ZnSeO3 (zinc selenite) (P2_1/c, monoclinic); DFT-r2SCAN; mean phonon frequency ⟨ω⟩ for Zn atoms: 173 cm-1; mean phonon frequency ⟨ω⟩ for Se atoms: 257 cm-1; mean phonon frequency ⟨ω⟩ for O atoms: 436 cm-1
Sm2Zr2O7 (samarium zirconate) (Fd-3m, cubic); DFT-r2SCAN; mean phonon frequency ⟨ω⟩ for Sm atoms: 114 cm-1; mean phonon frequency ⟨ω⟩ for Zr atoms: 222 cm-1; mean phonon frequency ⟨ω⟩ for O atoms: 407 cm-1